First-principles data

Zn3Fe2GeS8 (Pc) | HSE | total magnetic moment per formula unit: 0.00 μ_B
Tl2Ti(BO3)2 (No. 166) | r2SCAN+rVV10 | net moment per formula unit: 0.00 μB
Co2FeSi (Fm-3m) | LDA | magnetic moment per formula unit: 4.80 μB
LiFePO4 (Pnma) | GGA-PBE (remark: not the ground state) | total magnetic moment per formula unit: 4.00 μB
V3MnB2 (Amm2) | r²SCAN | magnetic moment per formula unit: 0.16 μB
RaSr3Zr4O12 (No. 107) | r2SCANh | net moment: 0.00 μB/formula unit
HfZr2TiFe6Al2 (No. 156) | r²SCAN | net moment per formula unit: 0.00 μB
Sr2Ni5Ge3 (No. 166) | LDA | total magnetic moment per formula unit: 0.00 μ_B
C9H16CuN2O7 (No. 2) | r2SCAN+rVV10 | total spin moment: 1.00 μB/formula unit
Cu2PSe4 (I-42m) | r²SCAN | magnetic moment: 0.00 μB per formula unit
Sr5Mg24Ge18 (No. 65) | r²SCAN | magnetic moment: 0.00 μB/formula unit
chalcopyrite CuGaTe2 (No. 122) | HSEsol | total spin moment: 0.00 μB/formula unit
Pt2Co5Ni (No. 71) | GGA-PBEsol (remark: doubtful; another spin order may be lower) | total magnetic moment: 9.84 μB/formula unit
Ti3MnS6 (No. 148) | rSCAN | total magnetic moment per formula unit: 3.36 μ_B
MnSTe (No. 29) | HSE (remark: another spin order may be lower) | total magnetic moment per formula unit: 1.02 μ_B
tetragonal MnFeAs | r²SCAN (remark: the magnetic order is undecided) | total spin moment per formula unit: 2.8 μB
LiLaI2 (No. 187) | r2SCAN+rVV10 | magnetic moment: 0.00 μB per formula unit
MoCo2Al (No. 225) | GGA-PBE | total spin moment: 2.74 μB/formula unit
Cs4HgCrCl8 (No. 12) | r2SCAN+U (remark: the magnetic order is undecided) | net magnetic moment: 4.00 μB/formula unit
AlGeP (No. 156) | r²SCAN | net moment: 0.00 μB/formula unit
Ti2VMo3Os (No. 62) | r²SCAN | total spin moment: 0.00 μB/formula unit
BiCuS2 (No. 11) | HSE06+D3 | magnetic moment per formula unit: 0.00 μB
Cs2ThU3O12 (No. 166) | r²SCAN | net moment per formula unit: 0.00 μB
Ti2Nb2Ni2C (I-4m2) | r²SCAN | magnetic moment per formula unit: 0.00 μB
DyNiB4 (I4/mmm) | r²SCAN (remark: 4f moments left out) | total magnetic moment per formula unit: 0.00 μ_B
NaLi4InO4 (No. 12) | r2SCAN+rVV10 | net magnetic moment: 0.00 μB/formula unit
Sc3TaN4 (No. 13) | r²SCAN | magnetic moment per formula unit: 0.00 μB
PtSn3O5 (No. 14) | r2SCAN+rVV10 | magnetic moment: 0.00 μB per formula unit
Mn2RhC (No. 194) | r²SCAN | total spin moment per formula unit: 0.00 μB
MnInIBr2 (No. 11) | r2SCAN+U+rVV10 | total spin moment per formula unit: 0.00 μB
Ni7Al (I4/mmm) | SCAN | total magnetic moment per formula unit: 3.85 μ_B
Ca3BiO3I3 (No. 11) | r2SCAN+rVV10 | magnetic moment: 0.00 μB/formula unit